Computed values

[r2SCAN+rVV10] orthorhombic CuGdRbSe₃ in Cmcm, No. 63: convex hull distance ΔE_hull = 48 meV/atom, E_coh per atom = 4.25 eV per atom, Fermi-level density of states = 0.57 per eV per atom, bare linear specific-heat coefficient γ_b = 8.10 mJ/(mol K²), theoretical density = 5.50 g cm⁻³
[r2SCAN] ZrNb4S8 in P63/mmc: convex hull distance ΔE_hull = 0.0 meV/atom, E_coh per atom = 5.70 eV per atom, Fermi-level density of states = 0.05 per eV per atom, bare linear specific-heat coefficient γ_b = 1.6 mJ/(mol K²), theoretical density = 4.76 g cm⁻³
[r2SCAN] cubic AgNi₆Sc₁₂ in Im-3, No. 204: convex hull distance ΔE_hull = 41 meV/atom, E_coh per atom = 4.47 eV per atom, Fermi-level density of states = 0.98 per eV per atom, bare linear specific-heat coefficient γ_b = 43.9 mJ/(mol K²), theoretical density = 4.58 g cm⁻³
[r2SCAN] LaNi3Ir2 in Cmmm: convex hull distance ΔE_hull = 14 meV/atom, E_coh per atom = 5.75 eV per atom, Fermi-level density of states = 0.81 per eV per atom, bare linear specific-heat coefficient γ_b = 11.52 mJ/(mol K²), theoretical density = 12.58 g cm⁻³, heat of formation with spin-orbit effects included = -0.397 eV per atom
[r2SCAN] Sr2Au2Ga in C2/c: convex hull distance ΔE_hull = 67 meV/atom, E_coh per atom = 3.35 eV per atom, Fermi-level density of states = 0.64 per eV per atom, bare linear specific-heat coefficient γ_b = 7.55 mJ/(mol K²), theoretical density = 8.19 g cm⁻³, heat of formation with spin-orbit effects included = -0.704 eV per atom
[r2SCAN] Ta4FeSi3 in I4/mcm: convex hull distance ΔE_hull = 55 meV/atom, E_coh per atom = 6.86 eV per atom, Fermi-level density of states = 0.35 per eV per atom, bare linear specific-heat coefficient γ_b = 6.64 mJ/(mol K²), theoretical density = 12.01 g cm⁻³, heat of formation with spin-orbit effects included = -0.558 eV per atom
[r2SCAN] Rh8Pt3 in C2/m: convex hull distance ΔE_hull = 0.0 meV/atom, E_coh per atom = 5.53 eV per atom, Fermi-level density of states = 1.37 per eV per atom, bare linear specific-heat coefficient γ_b = 35.5 mJ/(mol K²), theoretical density = 15.04 g cm⁻³, heat of formation with spin-orbit effects included = -0.030 eV per atom
[r2SCAN] tetragonal Pd₁₄MnSc in P4/mmm, No. 123: convex hull distance ΔE_hull = 15 meV/atom, E_coh per atom = 4.36 eV per atom, Fermi-level density of states = 1.01 per eV per atom, bare linear specific-heat coefficient γ_b = 37.9 mJ/(mol K²), theoretical density = 10.92 g cm⁻³
[r2SCAN+rVV10] tetragonal Ba₈As₅O in I-4, No. 82: convex hull distance ΔE_hull = 115 meV/atom, E_coh per atom = 4.04 eV per atom, Fermi-level density of states = 0.69 per eV per atom, bare linear specific-heat coefficient γ_b = 22.8 mJ/(mol K²), theoretical density = 5.29 g cm⁻³
[r2SCAN] Y2CoNi3Ge4 in P-4m2: convex hull distance ΔE_hull = 0.0 meV/atom, E_coh per atom = 4.92 eV per atom, Fermi-level density of states = 0.46 per eV per atom, bare linear specific-heat coefficient γ_b = 10.8 mJ/(mol K²), theoretical density = 7.41 g cm⁻³
[r2SCAN] monoclinic Rh₃Ca₂P₂ in C2/m, No. 12: convex hull distance ΔE_hull = 103 meV/atom, E_coh per atom = 4.82 eV per atom, Fermi-level density of states = 0.54 per eV per atom, bare linear specific-heat coefficient γ_b = 8.89 mJ/(mol K²), theoretical density = 6.12 g cm⁻³
[r2SCAN] rhombohedral In₆SbO₁₂ in R-3, No. 148: convex hull distance ΔE_hull = 68 meV/atom, E_coh per atom = 4.38 eV per atom, Fermi-level density of states = 0.41 per eV per atom, bare linear specific-heat coefficient γ_b = 18.4 mJ/(mol K²), theoretical density = 7.13 g cm⁻³, heat of formation with spin-orbit effects included = -1.690 eV per atom